Q: What does r2SCAN meta-GGA give for SrAuSn3 (space group No. 107)?
A: The volume of the conventional unit cell (Z = 2) is 277.9 Å³ and the volume per atom is 27.79 Å³.

Task: estimate the MS0 result for BaMgIn3 (space group No. 119).
Answer: unit cell volume (10 atoms) 292.3 Å³

Task: estimate the DFT-LDA result for LiAlSiGeO6 (space group No. 3).
Answer: volume of the conventional unit cell (Z = 1) 138.4 Å³ and volume per atom 13.84 Å³

Q: What does r2SCAN meta-GGA give for CeHf7O16 (space group No. 2)?
A: The unit cell volume is 572.2 Å³, the number of formula units Z is 2 and the volume per atom is 11.92 Å³.

Q: What does DFT (PBEsol) give for Mn2Co4SiGe (space group No. 123)?
A: The unit cell volume is 88.14 Å³ and the number of atoms in the cell is 8.

Task: estimate the DFT (PBEsol) result for AuBi2S3F (space group No. 11).
Answer: volume of the conventional unit cell 305.2 Å³ and number of formula units Z 2

Q: What does r2SCAN+U give for La2Ti2O7 (space group No. 139)?
A: The unit-cell volume is 303.4 Å³ and the number of formula units Z is 2.

Task: estimate the rev-vdW-DF2 result for As4Te5 (space group No. 11).
Answer: unit cell volume 576.7 Å³ and number of formula units Z 2

Task: estimate the r2SCAN+rVV10 result for Ba5Sb4 (space group No. 64).
Answer: cell volume 1466 Å³, number of atoms in the cell 36 and volume per atom 40.72 Å³

Q: What does optB86b-vdW give for Y2GaGe2 (space group Immm)?
A: The volume of the unit cell (10 atoms) is 213.3 Å³.

Task: estimate the r2SCAN meta-GGA result for AgSnNb2S4 (space group P-3m1).
Answer: conventional cell volume (Z = 1) 161.1 Å³

Q: What does PBE+D3(BJ) give for WMoSe4 (space group P-3m1)?
A: The cell volume is 237.6 Å³, the number of formula units Z is 2 and the volume per atom is 19.80 Å³.

Q: What does PBEsol+U give for LuWO4 (space group No. 65)?
A: The cell volume V (Z = 2) is 150.1 Å³.

Task: estimate the r2SCAN meta-GGA result for rock-salt CdS (space group No. 225).
Answer: conventional cell volume 162.2 Å³, number of formula units Z 4 and volume per atom 20.27 Å³

Task: estimate the DFT (PBEsol) result for AgGaTe2 (space group No. 122).
Answer: cell volume 477.2 Å³ and number of atoms in the cell 16

Q: What does r2SCAN+rVV10 give for CsFeF6 (space group No. 166)?
A: The unit cell volume (hexagonal axes) is 394.2 Å³, the number of atoms in the cell is 24 and the volume per atom is 16.43 Å³.

Task: estimate the r2SCAN meta-GGA result for YTiO2N (space group No. 9).
Answer: conventional cell volume (Z = 4) 234.2 Å³

Task: estimate the r2SCAN meta-GGA result for ZrCoRhAl (space group F-43m).
Answer: unit cell volume (16 atoms) 239.0 Å³ and volume per atom 14.94 Å³

Task: estimate the r2SCAN meta-GGA result for Sc3FeC4 (space group No. 71).
Answer: unit cell volume 179.8 Å³, number of atoms in the cell 16 and volume per atom 11.24 Å³

Task: estimate the r2SCAN meta-GGA result for hcp Gd.
Answer: volume of the unit cell (2 atoms) 68.00 Å³

Task: estimate the r2SCAN meta-GGA result for SnTeO5 (space group C2/c).
Answer: cell volume (Z = 4) 438.0 Å³

Task: estimate the r2SCAN meta-GGA result for CaNi4Sn2 (space group No. 140).
Answer: unit cell volume 455.3 Å³ and number of atoms in the cell 28

Task: estimate the r2SCAN meta-GGA result for Sr2Sb2O7 weberite.
Answer: unit-cell volume 600.2 Å³ and number of formula units Z 4

Q: What does WC give for In4BSb5 (space group No. 160)?
A: The volume of the unit cell (hexagonal axes) is 954.8 Å³ and the number of formula units Z is 3.